| crystal | symmetry | functional | result |
|---|---|---|---|
| HoMnO3 (holmium manganite) | No. 185 | r2SCAN+U | m_h (∥ ab) 4.6 m0; effective hole mass along the crystallographic c axis 19 m0 |
| SrCaTiO4 | No. 107 | r2SCAN | m_h (∥ ab) 2.3 m0; effective hole mass along the crystallographic c axis 0.98 m0 |
| Sc2Se2S | No. 12 | r2SCAN | m_h at 6° to the (100) plane normal 0.32 m0; hole eff. mass (b direction) 0.68 m0; hole mass 6° off the c-axis 1.1 m0 |
| TiOF (titanium(III) oxyfluoride) | No. 92 | r2SCAN+U | m_h (∥ ab) 21 m0; effective hole mass along the crystallographic c axis 10 m0 |
| CaN2Br2 | C2/m | r2SCAN+rVV10 | hole eff. mass (a direction) 2.8 m0; hole eff. mass (b direction) 3.2 m0; hole effective mass m_h* normal to the (001) plane 42 m0 |
| Cs2Tl3Br5 | C2/m | r2SCAN+rVV10 | m_h at 20° to the (100) plane normal 1.2 m0; hole mass 20° off the c-axis 3.5 m0; hole eff. mass (b direction) 4.7 m0 |
| CsMn(HSO4)(SO4)·2H2O | P1 | r2SCAN+U | valence-band hole effective mass at an angle of 16° to a 4.2 m0; hole effective mass at 7° from [111] 21 m0 |
| KAgY2Br8 | P2/m | r2SCAN+rVV10 | hole effective mass at 3° from [101] 0.90 m0; effective mass of holes in the [10−1] direction 32 m0; hole eff. mass (b direction) 35 m0 |